DFT results

SrLaPdIn intermetallic in No. 216 | r²SCAN+SOC | unit cell volume (16 atoms) 455.5 Å³
Br3 Cl1 Pb1 Sr1 in No. 25 | AM05 | unit-cell volume (6 atoms) 192.8 Å³
Al1 Cu1 Hf1 O6 Ti1 in No. 146 | DFT (PBE) | unit cell volume (hexagonal axes) 317.2 Å³ | number of atoms in the cell 30
Zr3In intermetallic in No. 194 | r2SCAN meta-GGA | conventional cell volume 179.7 Å³ | number of atoms in the cell 8
Ta2Pd4Au3 intermetallic in No. 12 | PET-OMat-S (machine-learned potential) | unit cell volume (18 atoms) 293.8 Å³
LaAcNi4P4 in Cmmm | r2SCAN meta-GGA | unit cell volume 334.2 Å³ | number of formula units Z 2
Ba2 Fe3 O6 Te1 in No. 131 | r2SCAN meta-GGA | volume of the conventional unit cell (Z = 4) 1014 Å³
Bi2 O1 Se2 in No. 129 | HSE06+D3 | conventional cell volume 228.5 Å³ | number of atoms in the cell 10
Fe14CoPb in Cmmm | DFT (PBEsol) | cell volume V 375.3 Å³ | number of atoms in the cell 32
CsAg3Se2 (cesium silver selenide) in No. 12 | PET-OMat-S (machine-learned potential) | unit cell volume 653.6 Å³ | number of atoms in the cell 24
Ga4NP2Sb in Pmm2 | r²SCAN+D3(BJ)+SOC | cell volume V (Z = 1) 154.0 Å³ | volume per atom 19.25 Å³
Co4 Ge1 Si3 in No. 146 | DFT (PBE) | volume of the conventional unit cell (hexagonal axes) 271.8 Å³ | number of formula units Z 3
LiHfNi4 in F-43m | r²SCAN+rVV10 | unit-cell volume (Z = 4) 296.2 Å³
K4RuO4 (potassium ruthenium oxide) in No. 87 | r2SCAN meta-GGA | volume of the conventional unit cell 325.4 Å³ | number of formula units Z 2 | volume per atom 18.08 Å³
FeMo2O4 (iron molybdenum oxide) in No. 141 | r²SCAN+U | cell volume (28 atoms) 341.0 Å³ | volume per atom 12.18 Å³
CsPb2PuBr8 (cesium lead plutonium bromide) in No. 10 | r²SCAN+rVV10 | conventional cell volume (12 atoms) 460.2 Å³
CuSrLaTeO6 in F-43m | SevenNet-0 (machine-learned potential) | conventional cell volume 528.3 Å³ | number of atoms in the cell 40
WMoO6 (tungsten molybdenum oxide) in No. 6 | rev-vdW-DF2 | unit cell volume 101.8 Å³ | number of formula units Z 1
TaSi2 (tantalum silicide) in No. 139 | r2SCAN meta-GGA | unit cell volume 87.04 Å³ | number of formula units Z 2
BaGa2GeTe5 in P-1 | r2SCAN meta-GGA | cell volume 1324 Å³ | number of atoms in the cell 36
As1 F3 Mn1 Pt2 in No. 2 | r²SCAN+rVV10 | volume of the unit cell (56 atoms) 874.7 Å³ | volume per atom 15.62 Å³
As4 Ga2 In2 Te1 Zn1 in No. 8 | r²SCAN+rVV10 | cell volume 514.6 Å³ | number of atoms in the cell 20 | volume per atom 25.73 Å³
Cu5S in C2/m | r2SCAN meta-GGA | cell volume (12 atoms) 147.3 Å³
BNH2 in P3m1 | r²SCAN+D4 | cell volume (Z = 1) 24.36 Å³ | volume per atom 6.090 Å³